Calculated properties

r2SCAN run on Pd7Cu (Fm-3m, No. 225) finished: CIE L* = 87, CIELAB a* = 1, b* = 3, CIE 1976 a,b chroma = 3
r2SCAN run on La4Au2O (Cmce) finished: CIE L* = 80, CIELAB a* = -2, b* = 9, CIE 1976 a,b chroma = 9
r2SCAN run on LaRh5P2 (Immm, No. 71) finished: CIE L* = 79, CIELAB a* = 1, b* = 1, CIE 1976 a,b chroma = 1
r2SCAN run on ordered PdIn0.25Al0.75 (R-3m, No. 166) finished: CIE L* = 71, CIELAB a* = 35, b* = 11, CIE 1976 a,b chroma = 37
r2SCAN run on Pt4Zn5Ga2 (P2/m) finished: CIE L* = 78, CIELAB a* = 2, b* = 6, CIE 1976 a,b chroma = 6
r2SCAN run on B2 DyZn finished: CIE L* = 77, CIELAB a* = 1, b* = 2, CIE 1976 a,b chroma = 2
r2SCAN run on PtSnGe (F-43m, No. 216) finished: CIE L* = 78, CIELAB a* = 0.00, b* = -5, CIE 1976 a,b chroma = 5
r2SCAN run on Rh3As2 (P-4m2, No. 115) finished: CIE L* = 79, CIELAB a* = -1, b* = 1, CIE 1976 a,b chroma = 1
r2SCAN run on NbFeRuPt (Pmmm, No. 47) finished: CIE L* = 84, CIELAB a* = -1, b* = 0.00, CIE 1976 a,b chroma = 1
r2SCAN run on V12MoGe3 (Pmmm, No. 47) finished: CIE L* = 82, CIELAB a* = 1, b* = 1, CIE 1976 a,b chroma = 1
r2SCAN run on CaInGa (C2/m) finished: CIE L* = 82, CIELAB a* = -2, b* = -1, CIE 1976 a,b chroma = 3
r2SCAN run on BaPt2AlSn (P2_1/m, No. 11) finished: CIE L* = 80, CIELAB a* = -3, b* = 12, CIE 1976 a,b chroma = 13
r2SCAN run on Sr2Pd2Sn3 (C2/m, No. 12) finished: CIE L* = 78, CIELAB a* = -3, b* = 3, CIE 1976 a,b chroma = 4
r2SCAN run on Hf4MoGe3 (I4/mcm, No. 140) finished: CIE L* = 73, CIELAB a* = 2, b* = 3, CIE 1976 a,b chroma = 3
r²SCAN+rVV10 run on SrLaTe2 (R-3m, No. 166) finished: CIE L* = 42, CIELAB a* = 5, b* = -16, CIE 1976 a,b chroma = 17
r²SCAN+rVV10 run on neptunium monotelluride (Fm-3m, No. 225) finished: CIE L* = 65, CIELAB a* = 0.00, b* = 13, CIE 1976 a,b chroma = 13